Within r²SCAN+rVV10, tetragonal GdZnI5 (gadolinium zinc iodide) (P4/n) is found to have a volume of the conventional unit cell (14 atoms) of 547.8 Å³. Within r²SCAN, tetragonal CsFeC2O6 (I-42d) is found to have a conventional cell volume (40 atoms) of 642.0 Å³. monoclinic Pb3GeO8 (P2) was studied in TM, where its cell volume equals 151.9 Å³, its number of atoms in the cell equals 12 and its volume per atom equals 12.66 Å³. Within r²SCAN, hexagonal Sr2NiAuAs2 (strontium nickel gold arsenide) (P-6m2) is found to have a unit-cell volume (Z = 1) of 140.3 Å³.